Calculated properties

Formula  Symmetry  System  Functional  Peak thermoelectric power factor per relaxation time at 300 K [×10¹⁰ W/(m K² s)]  Peak thermoelectric power factor per relaxation time at 600 K [×10¹⁰ W/(m K² s)]  Peak thermoelectric power factor per relaxation time at 900 K [×10¹⁰ W/(m K² s)]
triclinic SrLaTa2O3N3  P1  electrons  HSE06 + spin-orbit coupling  5.8  20  40